DFT results

Crystal; Symmetry; Case; Functional; Remark; Result
Mn3CrFe3Co4Si5; R3m, #160; -; MACE-MPA-0 (machine-learned potential); -; "elastic tensor component C44 88.55 GPa; Γ-point frequency of the computational cell's topmost phonon branch 353.1 cm⁻¹; ΔH_mix relative to Mn3Cr5Fe3Si5 (R3m) and Mn3Fe3Co5Si5 (R3m) 2.592 meV atom⁻¹; Poisson's ratio (Hill) 0.265; longitudinal sound velocity vl (polycrystalline) 6.732 km/s; polycrystalline transverse sound velocity 3.808 km/s"
MgPb4SSe4; I4/m; -0.5% biaxial strain in the (001) plane; r2SCAN; -; electron band mass 0.22 mₑ
intermetallic GdFe3Al2; P6/mmm, #191; -; r2SCAN; -; enthalpy of formation -0.2 eV per atom
intermetallic LaNi2Zn10; Fmmm, #69; -; r2SCAN; -; electronic density of states at the Fermi level N(EF) 0.41 per eV per atom
Na2UO3(TeO3); R3, #146; -; HSE06; -; calculated electronic band gap 2.4 eV
La8Ge3AsTe4; R-3m, #166; -; r2SCAN+rVV10; metallic, and in good metals electrons carry most of the heat; "B/G 1.69; compressional wave velocity 4.18 km/s; shear sound velocity 2.40 km/s; mean sound velocity vm 2.67 km/s; θD 250 K; lower limit of lattice thermal conductivity 0.49 W/m-K"
silver monofluorophosphate (Ag2PO3F); C2/c, #15; O_F center; r2SCAN with HSE06 band edges; further charges may be stable; "number of unpaired electrons (q = 0) 1; number of unpaired electrons (q = -1) 0.00"
HoIrGe (holmium iridium germanide); Pnma, #62; -; r2SCAN; -; "Ge 4p PDOS per atom integrated over occupied states 2.9; DOS-weighted average of E − EF over occupied Ge 4p states -3.67 eV"
LiRh2Si2; P4/mbm; electrons; HSE06 + spin-orbit coupling; -; "Seebeck coefficient S at T = 600 K and doping concentration 1e+18 cm⁻³ 2 uV/K; Seebeck coefficient S at T = 600 K and doping concentration 1e+19 cm⁻³ 2 uV/K; Seebeck coefficient S at T = 600 K and doping concentration 1e+20 cm⁻³ 2 uV/K; Seebeck coefficient S at T = 600 K and doping concentration 1e+21 cm⁻³ 0 uV/K"
Cu2MnSiTe4; I-42m; -; r2SCAN+rVV10; -; "copper phonon band centre 129 cm⁻¹; manganese phonon band centre 153 cm⁻¹; silicon phonon band centre 311 cm⁻¹; tellurium phonon band centre 115 cm⁻¹"
PbAl2Cl8 (lead aluminum chloride); C2/c, #15; -; r2SCAN+rVV10 shifted to the HSE06 gap; -; "refractive index at 589 nm normal to the ab plane 1.79; refractive index along the a axis at 589 nm 1.81; refractive index nb at 589 nm 1.81"
NaInS2; I-42d; -; HSEsol+SOC; -; "calculated Eg (direct) 3.039 eV; hole effective mass (harmonic mean over directions) 0.676 mₑ"
film of monoclinic Ca3WO6(10-1) on cubic MgAl2O4(110); -; -; r2SCAN+rVV10; -; "interface separation energy 2.46 J m⁻²; minimum atom–atom distance between film and substrate 1.85 Å; potential step due to the interface dipole -0.91 eV"
InSbTe3; P21/m, #11; -; r2SCAN+rVV10; -; "NN Sb–Te separation 2.91 Å; NN In–Te separation 2.93 Å"
CaZnO2 (calcium zinc oxide); P-4m2, #115; -; LDA; -; electron band mass 0.27 mₑ
MoMgZn2; P4/mmm; -; PET-OMat-S (machine-learned potential); -; minimum optical phonon frequency ω_min at the Γ point (imaginary modes negative) 98.33 cm⁻¹
CoAl2O4; Fd-3m; -; r2SCAN+U; -; "asymmetry parameter η of the O EFG tensor 0.00; modulus of the oxygen nuclear quadrupole coupling e²Qq/h 0.525 MHz; highest ν_NQR(O) 0.157 MHz"
Na3CuSnSe4 (sodium copper tin selenide); P21/c, #14; -; r2SCAN+rVV10; -; "Vzz(Cu) 1.87 ×10²¹ V/m²; asymmetry parameter η of the Cu EFG tensor 0.37; modulus of the copper nuclear quadrupole coupling e²Qq/h 9.97 MHz; highest ν_NQR(Cu) 5.10 MHz; Vzz(Sn) 2.43 ×10²¹ V/m²; asymmetry parameter η of the Sn EFG tensor 0.59"
AgSbSeS; R3m, #160; -; r2SCAN+rVV10; -; theoretical density 5.35 g/cm3
K3Cu2RhF9 (potassium copper rhodium fluoride); P-3m1, #164; -; r2SCAN; -; calculated E_CBM − E_VBM in the gapped spin channel 1.74 eV
BaSr3Mn4O12 (barium strontium manganese oxide); P-6m2, #187; -; HSE06; -; calculated electronic band gap 3.5 eV
K2InHf2O2N3; R-3m, #166; (0001) slab; r2SCAN; may be polar; surface energy 0.9 J m⁻²
intermetallic Y3Rh3Zn; Cmcm, #63; -; r2SCAN; -; "ε″ (interband, 3 eV) 14; ε″ (interband, 5 eV) 6.8"
glassy AlN (atomic ratio Al:N = 50:50); -; Ti_i center, mean over sites; HSE06; "this method missed its lab check in oxides; a learned potential made the glass; only 3 of 6 sites gave a value"; "vertical trap level above the valence band edge for q = +2 → +1 2.91 eV; vertical transition level (+2 → +1), depth below the conduction band minimum 0.56 eV; vertical trap level above the valence band edge for q = +1 → 0 3.31 eV; vertical transition level (+1 → 0), depth below the conduction band minimum 0.12 eV"
praseodymium diphosphide (PrP2); P21/c, #14; -; r2SCAN+rVV10; -; "theoretical density 5.11 g/cm3; energy relative to competing phases 2 meV atom⁻¹; D(EF) 0.04 per eV per atom"
Co3SnTe5 (cobalt tin telluride); P2/m, #10; -; r2SCAN; -; "resistivity–mean free path product along the worst axis 55.5 ×10⁻¹⁶ Ω m²; degree of transport spin polarisation 59 %"
Ba4Zn4N (barium zinc nitride); I4/mmm, #139; V_N^{0} center, 36-atom cell, from the pure elements; PET-OMat-S (machine-learned potential); -; ΔEf 0.8 eV
CsNaFe9(PO4)6F2; P-1, #2; -; r2SCAN+U; -; "O 2p PDOS per atom integrated over occupied states 5.1; occupied O 2p band centre relative to the VBM -4.99 eV; F 2p PDOS per atom integrated over occupied states 5.8; occupied F 2p band centre relative to the VBM -5.22 eV"
LiAg2Sc3O6; C2/m; -; MACE-MPA-0 (machine-learned potential); -; minimum optical phonon frequency ω_min at the Γ point (imaginary modes negative) 60.20 cm⁻¹
La8SbAs3Te4; R-3m, #166; -; r2SCAN+rVV10; -; "DOS-weighted average of E − EF over occupied Te 5s states -11.95 eV; Te 5p PDOS per atom integrated over occupied states 4.4; DOS-weighted average of E − EF over occupied Te 5p states -3.69 eV"
Au3NbTe2Se2; Cmm2, #35; -; r2SCAN+rVV10; -; "hydrostatic pressure coefficient of the energy gap 65.0 meV/GPa; calculated bandgap volume deformation potential αV -2.30 eV; calculated rate of change of the minimum vertical gap with the natural logarithm of volume 0.25 eV; bulk modulus −V(∂P/∂V) 35.4 GPa"
MnC18N5H16O4; P-1, #2; +4.5% uniaxial strain along [001]; rev-vdW-DF2; doubtful; electron band mass 2.92 mₑ